Computed values

Compound  Space group  Method  Result
LaRu3V2O14  C2  r²SCAN+U  theoretical density 5.10 g/cc; energy above the lowest-energy combination of other phases 76 meV/atom
Pt3Bi2S2  I213  PBEsol  theoretical density 11.88 g/cc; energy above the lowest-energy combination of other phases 23 meV/atom; electronic DOS g(EF) 0.20 per eV per atom
CdI  R-3m  r²SCAN+rVV10  theoretical density 5.37 g/cc; energy above the lowest-energy combination of other phases 56 meV/atom; atomization energy per atom 1.87 eV atom⁻¹
TlYO2  R-3m  r²SCAN+rVV10  theoretical density 8.11 g/cc; energy above the lowest-energy combination of other phases 92 meV/atom; atomization energy per atom 5.71 eV atom⁻¹
Mg5Al6O14  P-1  r2SCAN  theoretical density 3.61 g/cc; energy above the lowest-energy combination of other phases 50 meV/atom; atomization energy per atom 5.95 eV atom⁻¹
La2OsC  P4/mbm  r2SCAN  theoretical density 7.52 g/cc; energy above the lowest-energy combination of other phases 107 meV/atom; atomization energy per atom 6.10 eV atom⁻¹; electronic DOS g(EF) 0.65 per eV per atom
In2TeS2  I41md  r²SCAN+rVV10  theoretical density 4.52 g/cc; energy above the lowest-energy combination of other phases 35 meV/atom; atomization energy per atom 3.41 eV atom⁻¹